Task: estimate the r²SCAN result for Y8As4P3S [R-3m].
Answer: band centre from the Fermi level (filled shells, P 3p) -2.88 eV, electrons per atom (filled shells, S 3p) 4.7 and band centre from the Fermi level (filled shells, S 3p) -4.79 eV

Q: What does GGA-PBEsol give for SiGe [Fmmm]?
A: The volume is 23 Å³/atom.